Q: What does r2SCAN meta-GGA give for monoclinic SrMg3Sn2 in #12?
A: The modulus of rigidity is 21.8 GPa, the tensile modulus is 55.2 GPa, the lateral contraction ratio ν is 0.27, the mass density is 4.01 g/cm^3, the hydrostatic bulk modulus is 39.2 GPa and the AU is 0.48.